Simulation summary

[GGA-PBEsol] B₈HgTi₅ in P6̄m2, no. 187: electrical resistivity due to phonon scattering at 300 K along the least resistive direction, with spin-orbit interaction = 8.87 micro-ohm cm, ρ_max/ρ_min over crystal directions (SOC included) = 6.66, Ziman resistivity ρe-ph at T = 77 K with spin-orbit coupling (SOC) = 1.32 micro-ohm cm, temperature coefficient of the phonon-limited resistivity at 300 K with spin-orbit coupling = 0.433 % per K, Drude scattering time τ at 300 K (with SOC) = 38.6 fs, Drude plasma frequency ωp from PBEsol with SOC = 3.20 eV